Simulation summary

AgCd2AlTe4 (space group I-42m), Cr on Al's site, in the growth that favours it most by r2SCAN+rVV10 with HSE06 band edges → formation energy with Fermi level at valence band top (charge +1) 0.83 eV, formation energy with Fermi level at valence band top (charge 0) 1.18 eV, formation energy with Fermi level at valence band top (charge -1) 2.23 eV, formation energy with Fermi level at valence band top (charge -2) 4.15 eV
CaO6TeTi (space group P312), V_Te, in the growth regime where the defect forms most readily by r2SCAN with HSE06 band edges → formation energy with Fermi level at valence band top (charge -4) 20.71 eV, formation energy with Fermi level at valence band top (charge -5) 25.60 eV, formation energy with Fermi level at valence band top (charge -6) 30.20 eV
HfO8Zr3 (space group I-42m), H_i, in the growth regime where the defect forms most readily by r2SCAN with HSE06 band edges → formation energy with Fermi level at valence band top (charge +1) -1.74 eV, formation energy with Fermi level at valence band top (charge -1) 6.21 eV
C4H7ClN2Na2O4S (space group Imma), V_C, Wyck. 8h, x/a = 0, y/b = 0.18, z/c = 0.28, μi fixed by equilibrium with the decomposition phases by r2SCAN+rVV10 with HSE06 band edges → formation energy with Fermi level at valence band top (charge +1) 2.26 eV, formation energy with Fermi level at valence band top (charge 0) 2.90 eV, formation energy with Fermi level at valence band top (charge -1) 4.43 eV, formation energy with Fermi level at valence band top (charge -2) 7.48 eV
Ag2O9Ti4 (space group C2/m), Cl_O, 4i site, fractional coordinates 0.48, 0, 0.14, in equilibrium with the competing phases the host would decompose into by r2SCAN with HSE06 band edges → formation energy with Fermi level at valence band top (charge +1) 0.25 eV, formation energy with Fermi level at valence band top (charge 0) 2.61 eV
monoclinic O6SbScSr2, Si_Sb, in the growth regime where the defect forms most readily by r2SCAN with HSE06 band edges (remark: further charges may be stable) → formation energy with Fermi level at valence band top (charge 0) 2.55 eV, formation energy with Fermi level at valence band top (charge -1) 3.96 eV
Y3Ga5O12 (space group Ia-3d), Ga on Y's site, in the growth that favours it most by r2SCAN with HSE06 band edges (remark: further charges may be stable) → formation energy with Fermi level at valence band top (charge 0) 1.82 eV, formation energy with Fermi level at valence band top (charge -1) 6.66 eV, formation energy with Fermi level at valence band top (charge -2) 11.23 eV
orpiment (As2S3) (space group P21/c), interstitial As, in the growth that favours it most by r2SCAN+rVV10 with HSE06 band edges (remark: further charges may be stable; From another starting structure this defect rearranged the whole cell, so a lower form exists, its energies are upper limits, and its levels may be wrong) → formation energy with Fermi level at valence band top (charge +3) -0.70 eV, formation energy with Fermi level at valence band top (charge +2) -0.08 eV, formation energy with Fermi level at valence band top (charge +1) 0.74 eV, formation energy with Fermi level at valence band top (charge 0) 3.27 eV